Computed values

Task: estimate the r2SCAN result for the calcium actinium phosphide Ca2AcP2 (I4/mmm).
Answer: unit-cell volume (20 atoms) 557.2 Å³

Task: estimate the PBEsol result for rubidium tribromide (P-1).
Answer: cell volume V 331.4 Å³ and number of formula units Z 2

Task: estimate the SevenNet-0 (machine-learned potential) result for the Hf-Mn-Ir compound Hf2MnIr (Fm-3m).
Answer: unit cell volume 267.1 Å³ and number of formula units Z 4

Task: estimate the PBEsol result for the strontium cobalt copper oxide SrCoCu2O4 (P4/mmm).
Answer: conventional cell volume (Z = 1) 103.6 Å³ and volume per atom 12.95 Å³